Li replacing Be in zincblende beryllium selenide (space group #216) (in the growth environment that most promotes this defect) was studied in r2SCAN with HSE06 band edges (remark: further charges may be stable), where its defect formation energy at the valence band maximum (q = 0) equals 1.14 eV and its defect formation energy at the valence band maximum (q = -1) equals 1.89 eV.
Within r2SCAN+rVV10 with HSE06 band edges, N replacing Se in AgIn3P2Se2 (space group #115) (in the growth environment that most promotes this defect) is found to have a defect formation energy at the valence band maximum (q = +1) of 3.71 eV, a defect formation energy at the valence band maximum (q = 0) of 3.08 eV and a defect formation energy at the valence band maximum (q = -1) of 3.73 eV.
Within r2SCAN+rVV10 with HSE06 band edges, O replacing S in 1T-zirconium(IV) sulfide (space group #164) (in the growth environment that most promotes this defect) is found to have a defect formation energy at the valence band maximum (q = 0) of 0.70 eV.
Cu replacing Zn in smithsonite (zinc carbonate) (space group #167) (in the growth environment that most promotes this defect) was studied in r2SCAN with HSE06 band edges, where its defect formation energy at the valence band maximum (q = -1) equals 3.60 eV.
Within r2SCAN+rVV10 with HSE06 band edges, Li on Mg's site in SrCaMgSbAs (space group Cmc21) (in the growth that favours it most) is found to have a defect formation energy at the valence band maximum (q = 0) of 1.15 eV and a defect formation energy at the valence band maximum (q = -1) of 1.20 eV.
Mg on Cu's site in Cu2AlBS4 (space group I-4) (site 2c at 0 0.5 0.25, in the growth that favours it most) was studied in r2SCAN with HSE06 band edges (remark: further charges may be stable), where its defect formation energy at the valence band maximum (q = +1) equals -0.05 eV, its defect formation energy at the valence band maximum (q = 0) equals 2.73 eV and its defect formation energy at the valence band maximum (q = -1) equals 5.43 eV.
Within r2SCAN with HSE06 band edges, a Te monovacancy in Cu2ZnSiTe2S2 (space group #5) (in the growth environment that most promotes this defect) is found to have a defect formation energy at the valence band maximum (q = +2) of 1.63 eV, a defect formation energy at the valence band maximum (q = +1) of 2.18 eV and a defect formation energy at the valence band maximum (q = 0) of 2.17 eV.
Within r2SCAN+rVV10 with HSE06 band edges, Sc vacancy in ScPSe3S (space group P-1) (in the growth that favours it most) is found to have a defect formation energy at the valence band maximum (q = -3) of 5.98 eV.